crystal & symmetry & method & result \\
\hline
Cd5Te8Tl2 & No. 119 & r2SCAN+rVV10 & volume of the unit cell (Z = 2) 1060 Å³ \\
CHf3N2 & No. 139 & PET-OMAD-S (machine-learned potential) & unit-cell volume (12 atoms) 139.8 Å³; volume per atom 11.65 Å³ \\